Computed values

I41/amd YVO4(110) on Fm-3m SrS(100) was studied in r²SCAN+rVV10 with HSE06 band edges, where its valence offset (film less substrate) equals -3.22 eV and its conduction offset (film less substrate) equals -2.18 eV. Within r²SCAN, orthorhombic HgBiOTe [Cmme] (at 1.5 GPa) is found to have a lowest optical phonon at the zone centre (negative if imaginary) of -61.93 cm⁻¹.